DFT results

r2SCAN meta-GGA run on Ni₃Pt₄CoSi₄ in Pm, #6, +1.5% biaxial strain in the (001) plane finished: maximum distance from Ni to its first-shell neighbors = 2.848 angstrom, strain perpendicular to the (001) plane = -1.542 %